Calculated properties

According to rev-vdW-DF2, PdNi₅Sn₂ (#25) has a unit cell volume of 110.1 Å³ and a number of formula units Z of 1.
At the DFT-HSE06 level, Cs2YScO4 (P-3m1) shows a unit-cell volume (8 atoms) of 138.0 Å³ and a volume per atom of 17.25 Å³.
According to DFT-HSE06, Ru₂CoAl₄ (#166) has a unit-cell volume (hexagonal axes) of 293.3 Å³ and a number of atoms in the cell of 21.
According to DFT-r2SCAN, SmPdTl (#189) has a volume of the unit cell of 206.0 Å³ and a number of formula units Z of 3.
At the r2SCAN+rVV10 level, Co₂Al₂S₅ (#160) shows a unit cell volume (hexagonal axes) of 3676 Å³ and a number of atoms in the cell of 216.
At the r2SCAN+U level, Sr₃Co₂CmO₈ (#8) shows a volume of the conventional unit cell (28 atoms) of 356.2 Å³ and a volume per atom of 12.72 Å³.
According to r2SCAN+U, Ni4AlGeO8 (R3m) has a cell volume V (hexagonal axes) of 410.3 Å³ and a number of atoms in the cell of 42.
At the PET-MAD-S 1.6+D3(BJ) (machine-learned potential) level, InSb shows a unit-cell volume (Z = 4) of 275.4 Å³.
At the DFT-HSE06 level, Mo₄Mn₅CrNi₂ (#12) shows a cell volume V of 287.0 Å³ and a number of formula units Z of 2.
According to DFT-r2SCAN, Na₂AlFeO₄ (#10) has a conventional cell volume of 79.54 Å³ and a number of formula units Z of 1.
At the r2SCAN+rVV10 level, VSb₃S₆ (#12) shows a unit-cell volume of 1842 Å³ and a number of formula units Z of 8.
According to HISS, Cr12SnSi3 (Fm-3) has a volume of the unit cell of 728.0 Å³ and a number of formula units Z of 4.
According to DFT-r2SCAN, CaYC₄ (#65) has a volume of the conventional unit cell (Z = 2) of 175.1 Å³ and a volume per atom of 14.59 Å³.
According to DFT-PBEsol, RhNi₂Al₃ (#12) has a volume of the unit cell of 295.1 Å³, a number of atoms in the cell of 24 and a volume per atom of 12.30 Å³.
At the PET-OMAD-S (machine-learned potential) level, Cd6Zn4S6TeSe3 (P1) shows a unit cell volume of 482.0 Å³ and a number of formula units Z of 1.
At the DFT-r2SCAN level, AcGe3 (I4/mmm) shows a cell volume of 747.8 Å³, a number of formula units Z of 8 and a volume per atom of 23.37 Å³.
According to DFT-r2SCAN, MgCdH₃F (#38) has a volume of the conventional unit cell of 138.2 Å³ and a number of formula units Z of 2.
According to DFT-PBEsol, Ag₃AuSn₄Sb₄ (#7) has a unit cell volume (Z = 2) of 586.7 Å³.
At the rev-vdW-DF2 level, In4BN4Sb (R3m) shows a unit cell volume (hexagonal axes, 30 atoms) of 497.2 Å³.
At the DFT (LDA) level, Cu2Al3 (P-3m1) shows a conventional cell volume (Z = 1) of 70.99 Å³.
At the DFT-HSE06 level, SnHg₃S₄ (#121) shows a unit-cell volume (Z = 2) of 446.1 Å³.
According to HISS, NbAuLi (#67) has a unit cell volume of 203.6 Å³, a number of formula units Z of 4 and a volume per atom of 16.96 Å³.
At the r2SCAN+rVV10 level, Sc₃In₃SnSe₇ (#146) shows a cell volume V (hexagonal axes, 42 atoms) of 1065 Å³.
At the DFT-PBEsol level, LaLu₃Cr₄C₂Si₄ (#38) shows a unit-cell volume (28 atoms) of 437.2 Å³.